According to HSE06, IrN2 (P21/c) has a volume of the conventional unit cell of 107.7 Å³ and a number of atoms in the cell of 12.
According to PET-OMat-S (machine-learned potential), LiFeCl$_{4}$ (I$\bar{4}$, #82) (remark: doubtful: it relaxed to a cell whose proportions differ from the given one's by over 8%) has a unit cell volume (12 atoms) of 363.8 Å³.
At the r2SCAN+rVV10 level, PdTe$_{2}$Se$_{4}$I$_{2}$ (P$\bar{1}$, #2) shows a unit cell volume (9 atoms) of 279.7 Å³ and a volume per atom of 31.08 Å³.
According to WC, OsGe (P2$_{1}$3, #198) has a cell volume V of 117.2 Å³ and a number of atoms in the cell of 8.